Computed values

r2SCAN run on Ga₂Au₂Ca (I4/mmm) finished: ρλ product along the least favorable axis = 11.8 ×10⁻¹⁶ Ω m²